Simulation summary

Calculations on Ag on Mg's site in AgMgGaSe3 [Cm] (in the growth that favours it most) with r2SCAN+rVV10 with HSE06 band edges yield a ΔEf(q = +1) with the Fermi energy at the VBM of 1.24 eV, a ΔEf(q = 0) with the Fermi energy at the VBM of 0.41 eV and a ΔEf(q = -1) with the Fermi energy at the VBM of 0.70 eV.

Calculations on a missing O atom (Va_O) in Ca1 O6 V2 [C2/m] (Wyckoff position 4i (0.09, 0, 0.73), at the chemical potential limit that most favours the defect) with r2SCAN with HSE06 band edges (remark: further charges may be stable) yield a ΔEf(q = +2) with the Fermi energy at the VBM of -3.10 eV and a ΔEf(q = +1) with the Fermi energy at the VBM of -0.86 eV.

Calculations on a missing Si atom (V_Si) in Ca2 S4 Si1 [Pnma] (optimal growth conditions for forming the defect) with r2SCAN with HSE06 band edges (remark: further charges may be stable) yield a ΔEf(q = -4) with the Fermi energy at the VBM of 14.04 eV.

Calculations on a missing vanadium atom (Va_V) in O25 Ta9 V1 [I-4] (optimal growth conditions for forming the defect) with r2SCAN with HSE06 band edges (remark: further charges may be stable) yield a ΔEf(q = -3) with the Fermi energy at the VBM of 13.28 eV, a ΔEf(q = -4) with the Fermi energy at the VBM of 16.04 eV and a ΔEf(q = -5) with the Fermi energy at the VBM of 17.79 eV.

Calculations on a Cl dopant on an O site (Cl_O) in monoclinic Dy2O3 (2a (0, 0, 0), allowed μi giving the lowest defect ΔHf) with r2SCAN with HSE06 band edges yield a ΔEf(q = +1) with the Fermi energy at the VBM of -3.35 eV.

Calculations on O vacancy in alpha-V2O5 [Pmmn] (site 4e at 0.25 0.1 0.49, in the growth that favours it most) with r2SCAN+rVV10 with HSE06 band edges (remark: further charges may be stable) yield a ΔEf(q = +2) with the Fermi energy at the VBM of -3.97 eV and a ΔEf(q = +1) with the Fermi energy at the VBM of -1.50 eV.

Calculations on an In dopant on a Cd site (In_Cd) in ordered Cd0.8Zn0.2Te [R3m] (3a (0, 0, 0.2), allowed μi giving the lowest defect ΔHf) with r2SCAN+rVV10 with HSE06 band edges yield a ΔEf(q = +1) with the Fermi energy at the VBM of -0.77 eV, a ΔEf(q = 0) with the Fermi energy at the VBM of 0.79 eV and a ΔEf(q = -1) with the Fermi energy at the VBM of 2.56 eV.

With r2SCAN+rVV10 with HSE06 band edges, we obtain for a missing Te atom (V_Te) in O7 S1 Te2 [Pmn21] (optimal growth conditions for forming the defect) (remark: further charges may be stable; The perfect crystal gains by a distortion that a defect or a carrier set off in another calculation, so it is probably unstable at 0 K, and these numbers are for the undistorted form) a ΔEf(q = 0) with the Fermi energy at the VBM of 4.48 eV, a ΔEf(q = -1) with the Fermi energy at the VBM of 6.39 eV, a ΔEf(q = -2) with the Fermi energy at the VBM of 7.34 eV, a ΔEf(q = -3) with the Fermi energy at the VBM of 8.31 eV and a ΔEf(q = -4) with the Fermi energy at the VBM of 10.08 eV.

With r2SCAN+rVV10 with HSE06 band edges, we obtain for the Te self-interstitial (Te_i) in ordered CdTe0.875Se0.125 [F-43m] (optimal growth conditions for forming the defect) a ΔEf(q = +2) with the Fermi energy at the VBM of 1.46 eV, a ΔEf(q = +1) with the Fermi energy at the VBM of 1.24 eV and a ΔEf(q = 0) with the Fermi energy at the VBM of 1.53 eV.

With r2SCAN with HSE06 band edges, we obtain for a Ce dopant on a Mg site (Ce_Mg) in pyrope garnet Mg3Al2Si3O12 (optimal growth conditions for forming the defect) a ΔEf(q = +2) with the Fermi energy at the VBM of -6.06 eV, a ΔEf(q = +1) with the Fermi energy at the VBM of -2.94 eV, a ΔEf(q = 0) with the Fermi energy at the VBM of 3.70 eV, a ΔEf(q = -1) with the Fermi energy at the VBM of 10.05 eV and a ΔEf(q = -2) with the Fermi energy at the VBM of 17.57 eV.

With r2SCAN with HSE06 band edges, we obtain for H at an interstitial site (H_i) in O6 V2 Zn1 [Pbcn] (optimal growth conditions for forming the defect) a ΔEf(q = +1) with the Fermi energy at the VBM of -2.18 eV and a ΔEf(q = 0) with the Fermi energy at the VBM of 0.45 eV.

Calculations on a Co dopant on a Mg site (Co_Mg) in Ag1 In1 Mg2 S4 [I-42m] (optimal growth conditions for forming the defect) with r2SCAN with HSE06 band edges yield a ΔEf(q = +2) with the Fermi energy at the VBM of -0.15 eV, a ΔEf(q = +1) with the Fermi energy at the VBM of -0.20 eV, a ΔEf(q = 0) with the Fermi energy at the VBM of 0.17 eV and a ΔEf(q = -1) with the Fermi energy at the VBM of 2.99 eV.

Calculations on Fe on Mg's site in Mg3MoN4 [Pmn21] (site 4b at 0.25 0.33 0.5, in equilibrium with the phases into which the crystal would decompose) with r2SCAN with HSE06 band edges yield a ΔEf(q = -2) with the Fermi energy at the VBM of 10.12 eV.

Calculations on Li on Ca's site in Ca5Si2N6 [C2/m] (site 4h at 0 0.24 0.5, in the growth that favours it most) with r2SCAN with HSE06 band edges (remark: further charges may be stable) yield a ΔEf(q = 0) with the Fermi energy at the VBM of 1.57 eV and a ΔEf(q = -1) with the Fermi energy at the VBM of 2.12 eV.

With r2SCAN+rVV10 with HSE06 band edges, we obtain for a Si dopant on a Ga site (Si_Ga) in Ga2 S2 Te1 [I41md] (optimal growth conditions for forming the defect) (remark: further charges may be stable) a ΔEf(q = +1) with the Fermi energy at the VBM of -0.64 eV and a ΔEf(q = -1) with the Fermi energy at the VBM of 3.84 eV.

Calculations on an O dopant on an As site (O_As) in ordered In0.5Ga0.5As [I-42d] (optimal growth conditions for forming the defect) with r2SCAN+rVV10 with HSE06 band edges (remark: further charges may be stable) yield a ΔEf(q = +1) with the Fermi energy at the VBM of 1.54 eV, a ΔEf(q = 0) with the Fermi energy at the VBM of 2.20 eV, a ΔEf(q = -1) with the Fermi energy at the VBM of 2.79 eV and a ΔEf(q = -2) with the Fermi energy at the VBM of 4.60 eV.

Calculations on a missing Se atom (V_Se) in ordered Mg0.2Cd0.8Se [I-4] (2c position, (x, y, z) = (0, 0.5, 0.25), growth chemical potentials minimizing the defect's E_form) with r2SCAN+rVV10 with HSE06 band edges (remark: further charges may be stable) yield a ΔEf(q = +2) with the Fermi energy at the VBM of -0.60 eV, a ΔEf(q = +1) with the Fermi energy at the VBM of 0.90 eV and a ΔEf(q = 0) with the Fermi energy at the VBM of 1.57 eV.

Calculations on O on Se's site in AgGaP2Se6 [P-31c] (in the growth that favours it most) with r2SCAN+rVV10 with HSE06 band edges yield a ΔEf(q = +1) with the Fermi energy at the VBM of 0.85 eV, a ΔEf(q = 0) with the Fermi energy at the VBM of 0.96 eV, a ΔEf(q = -1) with the Fermi energy at the VBM of 2.59 eV and a ΔEf(q = -2) with the Fermi energy at the VBM of 4.20 eV.

Calculations on S vacancy in WMo3S8 [P-6m2] (site 2h at 1/3 2/3 0.44, in the growth that favours it most) with r2SCAN+rVV10 with HSE06 band edges yield a ΔEf(q = 0) with the Fermi energy at the VBM of 1.77 eV and a ΔEf(q = -1) with the Fermi energy at the VBM of 2.71 eV.

With r2SCAN with HSE06 band edges, we obtain for H at an interstitial site (H_i) in Ca1 Ge1 Mg3 N4 [Cm] (reservoirs: phases into which the host would decompose) (remark: further charges may be stable) a ΔEf(q = +1) with the Fermi energy at the VBM of -0.36 eV and a ΔEf(q = -1) with the Fermi energy at the VBM of 3.71 eV.

Calculations on Li on Sr's site in SrZnO2 [Pnma] (in the growth that favours it most) with r2SCAN with HSE06 band edges (remark: further charges may be stable) yield a ΔEf(q = +1) with the Fermi energy at the VBM of 2.08 eV and a ΔEf(q = -1) with the Fermi energy at the VBM of 2.76 eV.

With r2SCAN with HSE06 band edges, we obtain for a N dopant on a S site (N_S) in Ag10 S11 Si3 [P-1] (Wyckoff position 2i (0.48, 0.4, 0.43), at the chemical potential limit that most favours the defect) a ΔEf(q = 0) with the Fermi energy at the VBM of 2.20 eV and a ΔEf(q = -1) with the Fermi energy at the VBM of 2.25 eV.

With r2SCAN+rVV10 with HSE06 band edges, we obtain for a Br dopant on a Se site (Br_Se) in 4H-GaSe (2a (0, 0, 0.36), allowed μi giving the lowest defect ΔHf) a ΔEf(q = +1) with the Fermi energy at the VBM of 0.14 eV, a ΔEf(q = 0) with the Fermi energy at the VBM of 1.33 eV and a ΔEf(q = -1) with the Fermi energy at the VBM of 2.59 eV.

With r2SCAN with HSE06 band edges, we obtain for antisite Ga on the Bi sublattice (Ga_Bi) in Bi25 Ga1 O39 [P1] (1a (0.25, 0.07, 0.58), allowed μi giving the lowest defect ΔHf) (remark: further charges may be stable) a ΔEf(q = 0) with the Fermi energy at the VBM of 0.54 eV, a ΔEf(q = -1) with the Fermi energy at the VBM of 3.65 eV and a ΔEf(q = -2) with the Fermi energy at the VBM of 6.14 eV.